rhombohedral BaIr2Cu (space group R3m) by DFT-r2SCAN → unscreened plasma energy of the conduction electrons 4.39 eV, smallest principal value of unscreened ħω_p 1.43 eV, lowest-energy plasmon 9.70 eV, absorptance averaged over the solar spectrum in the opaque limit 52 %, luminous transmittance of a 10 nm thick film 33 %, hyperbolic window width 0.47 eV
rhombohedral Y8C3NS4 (space group R-3m) by DFT-r2SCAN → Im ε_inter at ħω = 0.5 eV 0.40, Im ε_inter at ħω = 0.75 eV 0.12, Im ε_inter at ħω = 1 eV 0.05, Im ε_inter at ħω = 1.25 eV 0.30, Im ε_inter at ħω = 1.5 eV 1.9, Im ε_inter at ħω = 2 eV 5.5